PW91 gives KScHf2O6 [Amm2] a cell volume V of 279.8 Å³ and a number of formula units Z of 2. r2SCAN+D3(BJ) predicts that Y4Se3SCl4 [Fmm2, #42] has a volume of the unit cell of 1347 Å³, a number of atoms in the cell of 48 and a volume per atom of 28.06 Å³. PBE+U predicts that AlMnBa2O5 [Imma, #74] has a cell volume of 533.2 Å³ and a number of atoms in the cell of 36. r²SCAN predicts that Sr5Br8Cl2 [P4/n, #85] has a unit cell volume of 933.0 Å³ and a number of formula units Z of 2. MACE-MPA-0+D3(BJ) (machine-learned potential) predicts that C6I6 [P2_1/c, #14] has a unit cell volume of 596.6 Å³, a number of formula units Z of 2 and a volume per atom of 24.86 Å³. PBEsol+D3(BJ)-ATM gives In3GaSbP3 [R3m] a unit cell volume (hexagonal axes) of 608.9 Å³, a number of formula units Z of 3 and a volume per atom of 25.37 Å³. r²SCAN gives Sr2BaIF5 [P4/nmm, #129] a volume of the unit cell of 380.7 Å³ and a number of formula units Z of 2. GGA-PBEsol gives Cd3Mg3SSe5 [Cm, #8] a unit-cell volume (24 atoms) of 637.4 Å³. optB86b-vdW gives rutile-type IrO2 a unit cell volume of 64.32 Å³ and a number of formula units Z of 2. HSE06 predicts that HgBaAsH [P4/nmm, #129] (remark: doubtful: it relaxed to a cell whose proportions differ from the given one's by over 8%) has a unit cell volume (Z = 2) of 184.7 Å³. vdW-DF3-opt1 predicts that wurtzite-derived Mg2PN3 has a cell volume V of 260.9 Å³ and a number of formula units Z of 4. r²SCAN predicts that Co3FeS8 [R-3] has a cell volume V (hexagonal axes) of 498.2 Å³ and a number of formula units Z of 3. optB88-vdW predicts that Au2P3TeI2 [Pm, #6] has a unit cell volume of 212.7 Å³ and a number of formula units Z of 1. MACE-MPA-0 (machine-learned potential) predicts that CdZnS2 [R3m] has a volume of the unit cell (hexagonal axes) of 277.6 Å³ and a number of atoms in the cell of 12. rev-vdW-DF2 predicts that PtNbS2TeSe [P1, #1] has a cell volume V of 130.5 Å³ and a number of formula units Z of 1. GGA-PBE gives low cristobalite (SiO2) a conventional cell volume (Z = 4) of 183.4 Å³ and a volume per atom of 15.28 Å³.